Calculated properties

r²SCAN predicts that GaSiO3 (C2/c) has a bulk modulus of 131 GPa.
r2SCAN+rVV10 predicts that LiBa2InTe3 (P-3m1) has a bulk modulus of 30 GPa.